Computed values

At the HSE12s level, Ta5Se4 in I4/m shows an average volume per atom of 18.3 A^3/atom.
According to CHGNet 0.3.0 (machine-learned potential), WMo3VC5 in Amm2, No. 38 (-1% uniaxial deformation along [001]) has an energy difference ΔE with respect to the unstrained lattice of 0.880 meV atom⁻¹ and an axial stress under uniaxial loading (tensile positive) of -2.691 GPa.